Calculated properties

According to PBEsol, the cadmium zinc oxide Cd2ZnO3 (space group No. 164) has a cell volume V (Z = 1) of 71.37 Å³ and a volume per atom of 11.90 Å³.
According to PET-OMat-S (machine-learned potential), Fe6SiSn2 (space group No. 189) has a cell volume V of 127.3 Å³, a number of atoms in the cell of 9 and a volume per atom of 14.15 Å³.
At the PET-OMat-S (machine-learned potential) level, the Au-In-Ag compound AuInAg2 (space group No. 123) shows a cell volume V (Z = 1) of 77.35 Å³.
According to r²SCAN, double perovskite TaLa2NaO6 has a cell volume V (Z = 2) of 277.3 Å³.
According to r2SCAN+rVV10, the lead platinum sulfide PbPtS (space group No. 198) has a cell volume V of 243.0 Å³ and a number of formula units Z of 4.
According to HSE06, K3OI (space group Pm-3m) has a cell volume V (Z = 1) of 151.4 Å³.
At the revPBE0 level, KTaSe2 (space group P63/mmc) shows a cell volume V (8 atoms) of 181.8 Å³ and a volume per atom of 22.73 Å³.
At the r2SCAN+rVV10 level, GeHCl3 (space group No. 62) shows a cell volume V (Z = 4) of 476.4 Å³ and a volume per atom of 23.82 Å³.
According to vdW-DF, B2NP (space group No. 187) has a cell volume V (Z = 1) of 55.15 Å³ and a volume per atom of 13.79 Å³.
According to PBEsol, Ag2TeBr4I2 (space group No. 87) has a cell volume V (Z = 2) of 610.2 Å³.
At the r²SCAN level, Pb2LaNbO6 (space group Pmm2) shows a cell volume V of 174.5 Å³ and a number of formula units Z of 1.
According to r²SCAN, the Sr-Au-Al compound SrAuAl (space group No. 187) has a cell volume V of 77.73 Å³, a number of formula units Z of 1 and a volume per atom of 25.91 Å³.
According to PBEsol, the bismuth ruthenium iron oxide Bi2RuFeO6 (space group No. 123) has a cell volume V (Z = 1) of 118.4 Å³.
At the HSE06 level, the Ti-Ta-Nb-Co compound TiTaNbCo (space group No. 216) (remark: doubtful: a missing or small moment may come from starting with too little spin, or none) shows a cell volume V of 243.3 Å³, a number of formula units Z of 4 and a volume per atom of 15.21 Å³.
According to PET-OMAD-S (machine-learned potential), the potassium cadmium phosphide KCd4P3 (space group No. 166) has a cell volume V (hexagonal axes) of 570.5 Å³ and a number of formula units Z of 3.
According to PBE, the Ni-Ga compound NiGa2 (space group No. 225) has a cell volume V of 185.8 Å³ and a number of formula units Z of 4.
At the r2SCAN+rVV10 level, Ba2Se3S (space group Fmm2) shows a cell volume V of 723.8 Å³, a number of atoms in the cell of 24 and a volume per atom of 30.16 Å³.
According to r²SCAN, diniobium carbide (space group No. 166) has a cell volume V (hexagonal axes, Z = 3) of 128.0 Å³ and a volume per atom of 14.22 Å³.
According to r²SCAN, Fr2AsOCl5 (space group No. 107) has a cell volume V (Z = 2) of 558.1 Å³.
At the PBE+SOC level, simple cubic antimony shows a cell volume V (1 atom) of 30.36 Å³ and a volume per atom of 30.36 Å³.
According to EAM (force field), AuAg5 (space group P4/mmm) has a cell volume V (Z = 1) of 101.9 Å³ and a volume per atom of 16.98 Å³.
At the r2SCAN+rVV10 level, lead iodide (space group No. 29) shows a cell volume V of 482.0 Å³ and a number of atoms in the cell of 12.
At the r2SCAN+rVV10 level, the cesium palladium sulfide Cs2PdS2 (space group No. 71) shows a cell volume V (10 atoms) of 285.4 Å³ and a volume per atom of 28.54 Å³.
At the r²SCAN level, the Ta-Mo-Au compound Ta6Mo5Au (space group No. 71) shows a cell volume V (24 atoms) of 402.7 Å³.
At the EAM (force field) level, NiPt2Fe (space group P4/mmm) shows a cell volume V of 50.90 Å³ and a number of atoms in the cell of 4.
At the r2SCAN+rVV10 level, the calcium oxide CaO4 (space group No. 10) shows a cell volume V of 61.78 Å³ and a number of formula units Z of 1.
According to AM05, ZrHf3Ge4Sb4 (space group No. 107) has a cell volume V (24 atoms) of 491.6 Å³ and a volume per atom of 20.48 Å³.
According to PBEsol, CuVOSe (space group Pmm2) has a cell volume V (4 atoms) of 57.71 Å³.
According to PET-MAD-S 1.6 (machine-learned potential), the Li-Mg-Pb compound Li2MgPb (space group No. 225) has a cell volume V of 309.5 Å³ and a number of atoms in the cell of 16.
According to GFN1-xTB (tight binding), Ga4AsN3 (space group No. 215) has a cell volume V of 121.6 Å³ and a number of formula units Z of 1.
According to LDA, Zn2Ni2La4BC (space group No. 139) has a cell volume V of 412.3 Å³ and a number of atoms in the cell of 20.
At the HSE06 level, the Sc-Ag-In compound Sc3AgIn2 (space group No. 123) shows a cell volume V of 130.5 Å³, a number of atoms in the cell of 6 and a volume per atom of 21.75 Å³.